First-principles data

r2SCAN+rVV10 gives P3121 Te(10-10) on R-3m Ba3V2O8(01-15) a work of separation of 0.341 J/m², a shortest distance across of 2.84 Å and an interface dipole of 0.0285 eV.
r2SCAN+rVV10 predicts that C20H16CoN6O10 (space group P-1) has a site moments (Co) of 2.58 μB.
r2SCAN+U predicts that orthorhombic BaKMnO<sub>4</sub> (space group Pnma) (at 300 K) has a frequency below which heat is carried in 100 nm grains (50%) of 51 cm-1 and a frequency below which heat is carried in 100 nm grains (90%) of 342 cm-1.
BEEF-vdW predicts that geikielite (MgO<sub>3</sub>Ti) (+3% biaxial strain in the (11-20) plane) has an energy relative to the unstrained cell of 15.55 meV/atom and a mean in-plane stress, positive in tension of 7.726 GPa.
r2SCAN+rVV10 predicts that monoclinic Br<sub>2</sub>I<sub>2</sub>SeTl<sub>6</sub> (space group C2/m) has a nearest neighbours (Tl–Se) of 2.97 Å, a nearest neighbours (Tl–Br) of 3.16 Å and a nearest neighbours (Tl–I) of 3.32 Å.
hybrid DFT (HSE06) predicts that trigonal Cs<sub>3</sub>F<sub>9</sub>Hg<sub>2</sub>Na (space group P-3m1) has a calculated gap of one spin of 4.53 eV.
r2SCAN with HSE06 band edges predicts that Cl on O's site in wolframite-type ScNbO4 (space group P2/c) (site 4g at 0.24 0.11 0.59, in the growth that favours it most) has a formation energy with Fermi level at valence band top (charge 0) of 2.41 eV, a formation energy with Fermi level at valence band top (charge -1) of 6.70 eV and a formation energy with Fermi level at valence band top (charge -3) of 17.19 eV.
AFQMC on cohesion (against r2SCAN) predicts that zinc-blende GaP (space group F-43m) has a correction by AFQMC to the cohesive energy of 0.12 eV per atom.
r2SCAN+U+rVV10 gives monoclinic Br<sub>6</sub>Cl<sub>2</sub>In<sub>2</sub>Mn (space group C2/m) an energy above hull of 92 meV/atom and a density of 4.00 g/cm³.
r2SCAN+U predicts that monoclinic Br<sub>8</sub>Na<sub>2</sub>NpSr (space group P2/m) has a sizes of spin moments (with spin-orbit coupling, Np) of 2.84 μB.
rev-vdW-DF2 predicts that Ca3Fe2Si3O12 (space group Ia-3d) has an elastic constant C33 of 260 GPa, an elastic constant C44 of 75.1 GPa and an elastic constant C66 of 75.1 GPa. In experiments on Ca3Fe2Si3O12 (Ia-3d), the C44 is 85 GPa (andradite, garnet, single crystal, 298 K, 96 mol% andradite).
DFT (r2SCAN) gives L12 Ir<sub>3</sub>Ti (space group Pm-3m) a density of states within about 0.2 eV of the Fermi level of 0.654 states/eV per atom, a mean Fermi velocity of 4.853 10⁵ m/s, a shear modulus (Hill average) of 186.3 GPa, a Young's modulus (Hill average) of 468.2 GPa, an elastic constant C11 of 484.3 GPa and an elastic constant C12 of 238.8 GPa.
DFT (r2SCAN) gives rhombohedral GaLaNiRh (space group R3m) a quadrupole coupling size (Ga) of 45.0 MHz and a highest NQR line (Ga) of 22.5 MHz.
DFT (r2SCAN) gives rhombohedral AgPt<sub>2</sub>Sr<sub>4</sub> (space group R-3m) a mean interband ε2 from 800 to 2500 nm of 27.
DFT (PBEsol) gives La2OSeF2 (space group R-3m) a bulk modulus of 100 GPa.
DFT (r2SCAN) predicts that the (001) surface of YPdZn (space group Pnma) (ending in Zn over Pd) has a tensile surface stress averaged over directions of 0.5 N/m.